First-principles data

r2SCAN+U gives majindeite (Mg$_2$Mo$_3$O$_8$) a highest mode slope of 4.3 cm-1/GPa, a highest mode Gruneisen parameter of 0.88, a least Gruneisen parameter of modes from 50 cm-1 of 0.3 and a bulk modulus of 175 GPa.
r2SCAN+U predicts that the strontium chromium molybdenum oxide Sr$_2$CrMoO$_6$ (C2/m) has a highest mode slope of 5.4 cm-1/GPa, a highest mode Gruneisen parameter of 1.17, a least Gruneisen parameter of modes from 50 cm-1 of 0.31 and a bulk modulus of 178 GPa.